Within MACE-MPA-0 (machine-learned potential), tetragonal Al4PN2Sb [P-4m2] is found to have a formation energy of -0.68 eV/atom.